First-principles data

| Formula | Symmetry | Theory | Result |
|---|---|---|---|
| wolframite-type MnMoO4 | P2/c | r²SCAN+U | conduction-band effective mass along b 1.5 m_0; effective mass of electrons at an angle of 12° to the normal of the ab plane 3.7 m_0; electron effective mass me* at 12° from a 8.3 m_0 |
| Ag6VF12 | R-3 | DFT-r2SCAN | electron eff. mass (ab plane) 15 m_0; me* along c 12 m_0 |
| alpha-Y₂Si₂O₇ | - | DFT-r2SCAN | electron effective mass me* at 8° from c 0.65 m_0; electron effective mass me* at 31° from a 0.73 m_0; conduction-band effective mass 29° off the ac-plane normal 0.78 m_0 |
| BaHfF₆ | Cmme | DFT-r2SCAN | conduction-band effective mass along b 5.9 m_0; me* along a 6.4 m_0; me* along c 15 m_0 |
| Sr₆Sc₂Al₄O₁₅ | C2 | DFT-r2SCAN | effective mass of electrons at an angle of 7° to the normal of the ab plane 0.54 m_0; conduction-band effective mass along b 0.56 m_0; electron effective mass me* at 7° from a 0.59 m_0 |
| Tl₃HoSc₂Se₆ | C2/m | r²SCAN+rVV10 | me* along a 0.75 m_0; conduction-band effective mass along b 0.77 m_0; electron effective mass perpendicular to the ab plane 7.3 m_0 |
| Ba₆EuCl₂F₁₂ | P6̄ | DFT-r2SCAN | electron eff. mass (ab plane) 0.80 m_0; me* along c 0.50 m_0 |
| C₁₀H₁₃ClN₄O₅S₂ | P1̄ | r²SCAN+rVV10 | electron effective mass me* at 6° from a 3.4 m_0; conduction-band effective mass 7° off the ac-plane normal 11 m_0 |
| CsH | Cmcm | r²SCAN+rVV10 | conduction-band effective mass along b 0.38 m_0; me* along a 0.42 m_0; me* along c 0.59 m_0 |
| MgMn4O8 | R-3m | r²SCAN+U | electron eff. mass (ab plane) 2.5 m_0 |
| La₃ScO₆ | Cmc2₁ | DFT-r2SCAN | me* along a 0.95 m_0; conduction-band effective mass along b 1.4 m_0; me* along c 2.2 m_0 |
| LaCmS3 | Pnma | DFT-r2SCAN | conduction-band effective mass along b 0.48 m_0; me* along c 0.50 m_0; me* along a 0.51 m_0 |
| Mn₃(AsO₄)₂ | P2₁/c | r²SCAN+U | electron effective mass perpendicular to the bc plane 0.37 m_0; conduction-band effective mass along b 0.40 m_0; me* along c 0.41 m_0 |
| BaYAuSe₃ | Cmcm | r²SCAN+rVV10 | me* along a 0.45 m_0; me* along c 1.4 m_0; conduction-band effective mass along b 1.9 m_0 |
| Ba3Te4O11 | P-1 | DFT-r2SCAN | electron effective mass along a direction 13° from [111] 2.0 m_0; electron effective mass along a direction 20° from [11̄0] 2.2 m_0; electron effective mass along a direction 11° from [011̄] 7.7 m_0 |
| C₁₈H₁₀O₄ | P1̄ | r²SCAN+rVV10 | electron effective mass along a direction 4° from [111] 0.65 m_0; electron effective mass along a direction 18° from [11̄1̄] 3.0 m_0; electron effective mass along a direction 14° from [011̄] 14 m_0 |
| C₁₀H₁₀ClN₃O₂S | Cc | r²SCAN+rVV10 | electron effective mass m* along a direction tilted 14° from the reciprocal axis a* 6.0 m_0; electron effective mass me* at 14° from c 14 m_0; conduction-band effective mass along b 24 m_0 |
| BaSrPdO₃ | Imm2 | DFT-r2SCAN | conduction-band effective mass along b 0.17 m_0; me* along a 6.0 m_0; me* along c 8.3 m_0 |
| CsCu5S3 | Pmma | DFT-r2SCAN | me* along a 0.42 m_0; me* along c 0.49 m_0; conduction-band effective mass along b 3.6 m_0 |
| Rb₂SiSe₂S | C2/m | r²SCAN+rVV10 | electron effective mass along a direction 16° from [101] 0.68 m_0; conduction-band effective mass along b 0.85 m_0; electron effective mass along a direction 6° from [101̄] 2.4 m_0 |
| C₉H₁₀N₄O₂S | P1̄ | r²SCAN+rVV10 | electron effective mass along a direction 4° from [11̄1] 4.0 m_0; electron effective mass along a direction 5° from [11̄1̄] 20 m_0; electron effective mass along a direction 20° from [111̄] 34 m_0 |
| CuPtSbS₃ | P2₁2₁2₁ | DFT-r2SCAN | me* along c 0.43 m_0; conduction-band effective mass along b 0.62 m_0; me* along a 1.3 m_0 |
| Ni₃(PO₄)(P₂O₇) | P2₁/c | r²SCAN+U | conduction-band effective mass along b 4.8 m_0; electron effective mass m* along a direction tilted 2° from the reciprocal axis a* 13 m_0; electron effective mass me* at 2° from c 50 m_0 |
| Li₂VP₂O₇ | P1̄ | r²SCAN+U | electron effective mass along a direction 11° from [11̄0] 0.53 m_0; electron effective mass along a direction 13° from [110] 0.57 m_0; effective mass of electrons at an angle of 12° to the normal of the ab plane 0.61 m_0 |